Calculated properties

| crystal | symmetry | method | volume of the unit cell (28 atoms) [Å³] |
|---|---|---|---|
| orthorhombic sodium cadmium phosphate (NaCdPO4) | Pnma | r2SCAN+rVV10 | 352.0 |